DFT results

Within optB86b-vdW, Y2CI2 in R-3m is found to have a total spin moment per formula unit of 0.00 μB. Within DFT (PBEsol), PrB6 in Pm-3m (remark: not the ground state) is found to have a net magnetic moment per formula unit of 2.25 μB.